compound & space group & system & functional & remark & result \\
\hline
Pr$_2$Ta$_3$O$_8$Se$_2$ & Pnnm & - & r2SCAN & - & electron density-of-states effective mass 8.4 m_0; effective DOS N$_c$ (T = 300 K) 6.1e+20 cm⁻³; energy offset of the second conduction band from the first 0.00 eV; effective hole mass 47 m_0; hole density-of-states effective mass 17 m_0; effective density of states in the valence band at 300 K 1.8e+21 cm⁻³ \\
CsRe$_3$Se$_4$Br$_2$ & P2$_1$/c & - & r²SCAN+rVV10 & - & average electron effective mass 1.20 m_0 \\
La$_4$N$_2$Se$_2$S & C2/m & electron carriers & r²SCAN + spin-orbit coupling & The undoped crystal's own electrons and holes change the coefficient by 10 μV/K or more up to 10¹⁸ per cm³ at 900 K, and the second set's often at heavier doping and lower temperature too. Those values hang on the gap, and on giving electrons and holes the same relaxation time. r2SCAN usually makes a gap too narrow. HSE06 gives these bands a gap of 1.62 eV & thermopower S with 1e+18 carriers/cm³ at 300 K -570 μV K⁻¹; thermopower S with 1e+19 carriers/cm³ at 300 K -372 μV K⁻¹; thermopower S with 1e+20 carriers/cm³ at 300 K -178 μV K⁻¹; thermopower S with 1e+21 carriers/cm³ at 300 K -38 μV K⁻¹ \\
titanium orthosilicate & Cmmm & - & PBEsol & doubtful & one-third of the trace of the high-frequency dielectric tensor 5.714; long-wavelength refractive index n$_∞$ averaged over polarisation directions 2.390 \\